First-principles data

When Mo7MnC4 (P1) is calculated with r2SCAN, the volume of the conventional unit cell is 147.1 Å³ and the number of atoms in the cell is 12.
When antiperovskite Lu3AlC (Pm-3m) is calculated with SCAN+rVV10, the volume of the conventional unit cell is 103.3 Å³ and the number of atoms in the cell is 5.
We ran r2SCAN on ZrNbCr4 (F-43m) and found that its volume of the conventional unit cell (Z = 4) is 344.2 Å³.
We ran MACE-MPA-0 (machine-learned potential) on ordered Al0.75In0.25N (C2/m) and found that its volume of the conventional unit cell is 152.9 Å³, its number of atoms in the cell is 16 and its volume per atom is 9.559 Å³.
We ran HSE06 on Pt4Ta3Nb (I4/mmm) and found that its volume of the conventional unit cell is 256.0 Å³, its number of formula units Z is 2 and its volume per atom is 16.00 Å³.
We ran PET-OMAD-S (machine-learned potential) on TaNbAsBi (Imm2) and found that its volume of the conventional unit cell (Z = 2) is 157.8 Å³.
When SrFe2As2 (I4/mmm) is calculated with PBEsol, the volume of the conventional unit cell (10 atoms) is 173.9 Å³.
When ordered Mg0.25Zn0.75O (Amm2) is calculated with r2SCAN, the volume of the conventional unit cell is 198.1 Å³ and the number of atoms in the cell is 16.